DFT-r2SCAN predicts that the Hf-Ru-Sn compound Hf5Ru6Sn (Immm, #71) has a solar absorptivity of the opaque material of 48 %, a daylight transmittance of a 10 nm film of 21 %, a spectral extent of optical hyperbolicity of 0.00 eV and an avg. Im ε_inter for λ from 800 to 2500 nm of 26.
DFT-r2SCAN predicts that cerium disulfide (CeS2) (Pnma, #62) has a solar absorptivity of the opaque material of 73 %, a daylight transmittance of a 10 nm film of 65 %, a spectral extent of optical hyperbolicity of 0.00 eV and an avg. Im ε_inter for λ from 800 to 2500 nm of 1.0.
DFT-r2SCAN gives SrPdP (strontium palladium phosphide) (P213, #198) a solar absorptivity of the opaque material of 55 %, a daylight transmittance of a 10 nm film of 36 % and an avg. Im ε_inter for λ from 800 to 2500 nm of 26.
r²SCAN+rVV10 predicts that SrPtSb (strontium platinum antimonide) (P-6m2, #187) has a solar absorptivity of the opaque material of 51 %, a spectral extent of optical hyperbolicity of 0.00 eV and an avg. Im ε_inter for λ from 800 to 2500 nm of 9.1.
DFT-r2SCAN predicts that HgCd2O3 (Imm2) has a solar absorptivity of the opaque material of 82 %, a daylight transmittance of a 10 nm film of 75 %, a spectral extent of optical hyperbolicity of 0.00 eV and an avg. Im ε_inter for λ from 800 to 2500 nm of 4.2.
DFT-r2SCAN gives Y3BS2 (Fddd) a solar absorptivity of the opaque material of 64 %, a daylight transmittance of a 10 nm film of 55 %, a spectral extent of optical hyperbolicity of 0.00 eV and an avg. Im ε_inter for λ from 800 to 2500 nm of 16.
DFT-r2SCAN gives ScNi2B (scandium nickel boride) (P6222, #180) a solar absorptivity of the opaque material of 45 %, a daylight transmittance of a 10 nm film of 23 %, a spectral extent of optical hyperbolicity of 0.00 eV and an avg. Im ε_inter for λ from 800 to 2500 nm of 40.
DFT-r2SCAN gives rhodium monoboride (RhB) (Pnma, #62) a solar absorptivity of the opaque material of 43 %, a daylight transmittance of a 10 nm film of 15 %, a spectral extent of optical hyperbolicity of 0.00 eV and an avg. Im ε_inter for λ from 800 to 2500 nm of 24.
DFT-r2SCAN predicts that the La-V-Sn compound LaVSn3 (P63/mmc, #194) has a solar absorptivity of the opaque material of 42 %, a daylight transmittance of a 10 nm film of 14 %, a spectral extent of optical hyperbolicity of 0.00 eV and an avg. Im ε_inter for λ from 800 to 2500 nm of 24.
DFT-r2SCAN gives B20 rhodium silicide (P213, #198) a solar absorptivity of the opaque material of 52 %, a daylight transmittance of a 10 nm film of 29 % and an avg. Im ε_inter for λ from 800 to 2500 nm of 27.
DFT-r2SCAN gives the Ti-Cr-Mn-Ir compound TiCrMnIr (F-43m, #216) a solar absorptivity of the opaque material of 43 %, a daylight transmittance of a 10 nm film of 13 % and an avg. Im ε_inter for λ from 800 to 2500 nm of 31.
r²SCAN+rVV10 predicts that the La-Y-Bi compound La2YBi3 (P-3m1, #164) has a solar absorptivity of the opaque material of 59 %, a daylight transmittance of a 10 nm film of 34 %, a spectral extent of optical hyperbolicity of 0.00 eV and an avg. Im ε_inter for λ from 800 to 2500 nm of 11.
r²SCAN+U+rVV10 gives Sr2MnO3Br (P4/nmm) a solar absorptivity of the opaque material of 88 %, a daylight transmittance of a 10 nm film of 88 %, a spectral extent of optical hyperbolicity of 0.00 eV and an avg. Im ε_inter for λ from 800 to 2500 nm of 2.0.
DFT-r2SCAN gives ZrHfAs2Se2 (Imm2, #44) a solar absorptivity of the opaque material of 55 %, a daylight transmittance of a 10 nm film of 33 %, a spectral extent of optical hyperbolicity of 0.47 eV and an avg. Im ε_inter for λ from 800 to 2500 nm of 13.
DFT-r2SCAN gives ZnAs (P-1) a solar absorptivity of the opaque material of 61 %, a daylight transmittance of a 10 nm film of 29 %, a spectral extent of optical hyperbolicity of 0.00 eV and an avg. Im ε_inter for λ from 800 to 2500 nm of 6.7.
DFT-r2SCAN predicts that Sc4Ge2C (I4/mmm, #139) has a solar absorptivity of the opaque material of 53 %, a daylight transmittance of a 10 nm film of 25 %, a spectral extent of optical hyperbolicity of 0.00 eV and an avg. Im ε_inter for λ from 800 to 2500 nm of 19.